Simulation summary

According to r²SCAN, Mg2Ni7Al12 (P-6) has a unit cell volume of 288.1 Å³, a number of formula units Z of 1 and a volume per atom of 13.72 Å³.
At the GGA-PBE level, ZnSn4S5 (I4/mmm) shows a unit cell volume of 504.3 Å³ and a number of atoms in the cell of 20.
According to r²SCAN, Si3O5F2 (Ama2) has a unit cell volume of 922.0 Å³ and a number of atoms in the cell of 40.
At the r²SCAN level, LiNbO3-type MgTiO3 (R3c) shows a conventional cell volume (hexagonal axes, 30 atoms) of 304.8 Å³.
According to HSE, Ru3Sb2 (P-3m1) has a conventional cell volume (Z = 1) of 86.95 Å³.
According to r²SCAN+rVV10, Sb2OS2 (P4/nmm) has a unit cell volume of 199.2 Å³ and a number of formula units Z of 2.
According to r²SCAN+D3, ScAg2 (I4/mmm) has a volume of the conventional unit cell (Z = 2) of 108.8 Å³.
At the r²SCAN+rVV10 level, CdIn4As4Te (P-3m1) shows a volume of the conventional unit cell (20 atoms) of 582.4 Å³ and a volume per atom of 29.12 Å³.
At the r²SCAN level, Ca4ZrO6 (R-3c) shows a conventional cell volume (hexagonal axes, 66 atoms) of 906.8 Å³.
According to r²SCAN, Ti5NiN (P21/m) has a volume of the conventional unit cell of 395.9 Å³ and a number of formula units Z of 4.
At the GGA-PBEsol level, Zr2SiGeO8 (I-4) shows a volume of the unit cell of 242.5 Å³ and a number of formula units Z of 2.
According to r²SCAN, Na2PdC2 (P-3m1) has a unit cell volume (5 atoms) of 89.18 Å³ and a volume per atom of 17.84 Å³.
According to PET-MAD-S 1.6+D3(BJ) (machine-learned potential), SiO2 (C2/c) has a unit-cell volume of 329.0 Å³, a number of atoms in the cell of 24 and a volume per atom of 13.71 Å³.
At the GGA-PBEsol level, PbCaTi2O6 (R3m) shows a cell volume V (hexagonal axes, Z = 3) of 357.4 Å³.
At the rMS-RPBEl level, Cr2FeGaN (P4/mmm) (remark: doubtful) shows a volume of the unit cell (5 atoms) of 56.07 Å³.
According to SOGGA, HfGa2-type TiAl2 has a unit cell volume (24 atoms) of 371.8 Å³.